[r²SCAN] Pd2YSb (No. 225): dominant Raman mode frequency = 69 cm^-1
[r²SCAN] stillwellite-type BaBAsO5: dominant Raman mode frequency = 863 cm^-1, % of total integrated Raman intensity in the dominant peak = 33, scattering efficiency of the strongest Raman line = 120 ×10⁻⁹ per cm per sr, Raman scattering efficiency integrated over the whole spectrum = 350 ×10⁻⁹ per cm per sr, mean ε∞ = 2.94
[r²SCAN] Ca2SiB2O7 (P-421m): dominant Raman mode frequency = 929 cm^-1, % of total integrated Raman intensity in the dominant peak = 20, scattering efficiency of the strongest Raman line = 9.6 ×10⁻⁹ per cm per sr, Raman scattering efficiency integrated over the whole spectrum = 49 ×10⁻⁹ per cm per sr, mean ε∞ = 2.99
[r2SCAN+rVV10 and r2SCAN] NaSrAs (P-62m): dominant Raman mode frequency = 90 cm^-1, % of total integrated Raman intensity in the dominant peak = 39, scattering efficiency of the strongest Raman line = 680 ×10⁻⁹ per cm per sr, Raman scattering efficiency integrated over the whole spectrum = 1700 ×10⁻⁹ per cm per sr, mean ε∞ = 7.28
[r²SCAN] NbCu3TeSe3 (No. 160): dominant Raman mode frequency = 222 cm^-1, % of total integrated Raman intensity in the dominant peak = 51, scattering efficiency of the strongest Raman line = 4300 ×10⁻⁹ per cm per sr, Raman scattering efficiency integrated over the whole spectrum = 8500 ×10⁻⁹ per cm per sr, mean ε∞ = 7.45
[r²SCAN] ZrPbO4 (No. 88): dominant Raman mode frequency = 653 cm^-1, % of total integrated Raman intensity in the dominant peak = 55, scattering efficiency of the strongest Raman line = 4000 ×10⁻⁹ per cm per sr, Raman scattering efficiency integrated over the whole spectrum = 7300 ×10⁻⁹ per cm per sr, mean ε∞ = 6.04
[r²SCAN] Ag2B2SeS3 (No. 5): dominant Raman mode frequency = 537 cm^-1, % of total integrated Raman intensity in the dominant peak = 38, scattering efficiency of the strongest Raman line = 860 ×10⁻⁹ per cm per sr, Raman scattering efficiency integrated over the whole spectrum = 2300 ×10⁻⁹ per cm per sr, mean ε∞ = 7.42
[r²SCAN] olivine-type TmNaGeO4: dominant Raman mode frequency = 794 cm^-1, % of total integrated Raman intensity in the dominant peak = 32, scattering efficiency of the strongest Raman line = 78 ×10⁻⁹ per cm per sr, Raman scattering efficiency integrated over the whole spectrum = 250 ×10⁻⁹ per cm per sr, mean ε∞ = 3.07
[r2SCAN+rVV10 and r2SCAN] WSeS (No. 187): dominant Raman mode frequency = 255 cm^-1, % of total integrated Raman intensity in the dominant peak = 40, scattering efficiency of the strongest Raman line = 1900 ×10⁻⁹ per cm per sr, Raman scattering efficiency integrated over the whole spectrum = 4700 ×10⁻⁹ per cm per sr, mean ε∞ = 11.31
[r²SCAN] AlInCaF6 (No. 149): dominant Raman mode frequency = 521 cm^-1, % of total integrated Raman intensity in the dominant peak = 42, scattering efficiency of the strongest Raman line = 14 ×10⁻⁹ per cm per sr, Raman scattering efficiency integrated over the whole spectrum = 34 ×10⁻⁹ per cm per sr, mean ε∞ = 2.31
[r2SCAN+rVV10 and r2SCAN] Hg2MgS3 (No. 36): dominant Raman mode frequency = 89 cm^-1, % of total integrated Raman intensity in the dominant peak = 45, scattering efficiency of the strongest Raman line = 980 ×10⁻⁹ per cm per sr, Raman scattering efficiency integrated over the whole spectrum = 2200 ×10⁻⁹ per cm per sr, mean ε∞ = 6.28
[r2SCAN+rVV10 and r2SCAN] ordered In0.75Al0.25As (No. 215): dominant Raman mode frequency = 215 cm^-1, % of total integrated Raman intensity in the dominant peak = 47, scattering efficiency of the strongest Raman line = 4300 ×10⁻⁹ per cm per sr, Raman scattering efficiency integrated over the whole spectrum = 9100 ×10⁻⁹ per cm per sr, mean ε∞ = 10.96